Simulation summary

LiPrAl₂ [Cmcm, orthorhombic] by r2SCAN meta-GGA -> mass per unit volume 3.91 g/cm^3, electronic density of states at the Fermi level N(EF) 0.457 per eV per atom